First-principles data

r2SCAN0 gives AlNa2H5 (space group P4/mmm) a cell volume (Z = 1) of 95.60 Å³.